RbSrZnBr₅ (C2/c) | r2SCAN+rVV10 | distance to the next valence band: 0.01 eV
Ba₇Br₂Cl₁₂ (P6̄) | r2SCAN+rVV10 | distance to the next valence band: 0.00 eV
AgGaTe2 (P21/c) | r2SCAN+rVV10 | distance to the next valence band: 0.02 eV
Au₂P₇ (C2/m) | r2SCAN | distance to the next valence band: 0.39 eV
In₈As₇P (F4̄3m) | r2SCAN+rVV10 | distance to the next valence band: 0.00 eV
BaSrReN₃ (P6₃/mmc) | r2SCAN | distance to the next valence band: 0.00 eV
CaB₃O₄(OH)₃·H₂O (P2₁) | r2SCAN | distance to the next valence band: 0.00 eV
La₃ONS₂ (C2/m) | r2SCAN | distance to the next valence band: 0.02 eV